Ni4PtGa3 (Pmma) / r2SCAN / number of 4p electrons per gallium atom in filled states: 2.4 / EF-referenced center of mass of the occupied Ga 4p partial DOS: -4.69 eV
LuLi6Se8 (Fm-3m) / PBEsol / lowest zone-center optical phonon frequency (negative if imaginary): -128.1 cm⁻¹
ZrMn6Ge6 (P6/mmm) / r2SCAN+DMFT at 600 K with a fixed double counting, paramagnetic / DMFT spectral gap in the paramagnetic state: 0.0 eV / max. local √⟨m_z²⟩ (DMFT): 2.50 μ_B / largest PM-state long-lived site magnetic moment along one axis calculated with DMFT: 1.72 μ_B
yttrium oxyborate (Cmc2_1) / r2SCAN / theoretical density: 5.10 g cm⁻³ / decomposition energy (negative if stable): 76 meV atom⁻¹ / atomization energy per atom: 7.11 eV per atom
Y5Rh2O12 (C2/m), (100) surface, ending in 2 Y over 2 O / r2SCAN / γ_surf: 1.56 J m⁻²
La2Pd2Ge (C2/c) / r2SCAN / mean ε2 over 800–2500 nm (interband only, no Drude term): 36
C14 W2Ni3Si / r2SCAN / Vzz at the Si nucleus: -1.73 ×10²¹ V/m² / electric field gradient asymmetry η at the silicon nucleus: 0.00
gallium(III) telluride (Cc), Te_Ga defect, position 4a, x/a = 0.03, y/b = 0.25, z/c = 0.5 / r2SCAN+rVV10 with HSE06 band edges / FWHM at 300 K of the luminescence from electron capture by a centre of charge 0: 0.35 eV